First-principles data

* NaMnO2 [Pmmn]: r2SCAN+U density 4.23 g/cm³, energy above competing phases -65 meV/atom [experiment: density = 4.2 g/cm³ (β)]
* ZnBeTe2 [Pmn21], Te vacancy, site 2a at 0 0.86 0.23: r2SCAN+rVV10 with HSE06 band edges (remark: further charges may be stable) transition level above valence band (+2/0) 0.63 eV, transition level below conduction band (+2/0) 1.99 eV, transition level above valence band (0/-2) 1.56 eV, transition level below conduction band (0/-2) 1.06 eV
* AgAlO₂ [P6₃/mmc], +1.5% [1-100] uniaxial strain: PBEsol lowest optical phonon at the zone centre (negative if imaginary) 50.86 cm⁻¹, mean lattice thermal conductivity at 300 K 37.71 W/(m K), lattice thermal conductivity across the c axis at 300 K 40.27 W/(m K), lattice thermal conductivity along the c axis at 300 K 32.59 W/(m K), mean lattice thermal conductivity at 300 K with a single isotope of each element 38.19 W/(m K)
* Li₂AgIrF₈ [Cmmm]: r2SCAN field gradient Vzz (Li) -0.056 ×10²¹ V/m², quadrupole coupling size (Li) 0.054 MHz, highest NQR line (Li) 0.027 MHz, field gradient Vzz (Ag) 8.46 ×10²¹ V/m²
* (110) ordered Hf₀.₅Zr₀.₅Ag surface [P4mm], film 12.1 angstroms in thickness: HSE06 work function 4.26 eV
* NiCo₃Si₈ [Cmmm], (001) biaxial strain, ε = -0.8%: PBEsol volume 12.5 Å³/atom
* (010) Gd₃GaO₆ surface [Cmc2₁], top layer 2 O, then O, from the bulk band edges: r2SCAN surface electron affinity 2.72 eV
* C6H12K2MnN8O16 [P-1]: r2SCAN+U+rVV10 shear modulus 11.7 GPa, Young's modulus 30.9 GPa, Poisson ratio 0.32, density 2.11 g/cm³, hydrostatic bulk modulus 26.2 GPa, universal anisotropy index 1.7
* amorphous Hf₂₀.₈Si₁₇.₇O₃₀.₈N₃₀.₈: r2SCAN+rVV10 (remark: a learned potential made the glass) Cahill-Pohl minimum thermal conductivity at 300 K 1.0 W/(m K), Cahill-Pohl minimum thermal conductivity at high temperature 1.2 W/(m K), longitudinal speed of sound 5.35 km/s, transverse speed of sound 2.92 km/s
* CH₆CaN₂O₁₀Re₂ [P-1]: r2SCAN+rVV10 exfoliation energy 24.7 meV/Å², exfoliation energy 35 meV/atom, exfoliation energy without relaxing the layer 36.0 meV/Å²
* Sc₄GeSbTe₂ [P2/m]: r2SCAN elastic constant (C44) 54.5 GPa, elastic constant (C55) 52.3 GPa, elastic constant (C66) 44.9 GPa, elastic constant (C15) -13.1 GPa, elastic constant (C25) 14.4 GPa, elastic constant (C35) 0.2 GPa
* CaLa₂HfO₆ [P2₁/c]: r2SCAN gap slope with pressure 7.8 meV/GPa, calculated gap slope with log volume -1.10 eV, calculated least direct gap slope with log volume -1.23 eV, hydrostatic bulk modulus 141 GPa
* La₂Ru₂GaSn [Cm], 99Ru Mössbauer spectrum: r2SCAN mean isomer shift against Ru metal -0.35 mm/s
* Nb₃Ir/O-terminated diamond(100) contact: r2SCAN with HSE06 band edges (remark: this method failed its lab check) electron barrier 3.54 eV, hole barrier 1.76 eV
* Zr₂ON₂ [P1]: r2SCAN energy above hull 0.0 meV/atom, cohesive energy 7.16 eV/atom, density 5.76 g/cm³
* PbZr₂O₂ [I4/mmm]: r2SCAN formation energy -2.28 eV/atom